First-principles data

O7 Sr3 Zr2 (Cmcm) (gap: own) was studied in MPB, on r2SCAN, where its shortest wavelength with anomalous dispersion in a waveguide equals 673 nm.